First-principles data

formula, symmetry, case, theory, result
Cu2Ga2Sn, P-3m1, -, r2SCAN, volume 17 Å³/atom
Cd2Ru(CN)6, P-31m, electron transport, HSE06 with spin–orbit coupling, "highest power factor over relaxation time (with a coefficient of at least 100 microvolt per K, 300 K) 3.6 ×10¹⁰ W/(m K² s)"
SrZnInGa2, Imm2, -, r2SCAN, nearest neighbours (Zn–Ga) 2.49 Å; nearest neighbours (Zn–In) 2.71 Å; nearest neighbours (Sr–Ga) 3.35 Å
Sc6Sn2O, P-3m1, -, r2SCAN, site moments (Sc) 0.36 μB; site moments (Sn) -0.10 μB
NbCuGeSi, P4/nmm, -, r2SCAN, colour CIELAB (L*) 79; colour CIELAB (a*) 1; colour CIELAB (b*) 2; colour CIELAB (C*) 2
Bi2OS2, Cmc21, T = 300 K, r2SCAN, frequency below which heat is carried in 100 nm grains (50%) 38 cm-1; frequency below which heat is carried in 100 nm grains (90%) 179 cm-1
BaAuSi, P-6m2, -, r2SCAN, states at the Fermi level per eV per atom of its element (Ba 5d) 0.49; states at the Fermi level per eV per atom of its element (Au 5d) 0.19; states at the Fermi level per eV per atom of its element (Si 3p) 1.08
CaWB4, Pbam, -, r2SCAN, states at the Fermi level 0.081 per eV per atom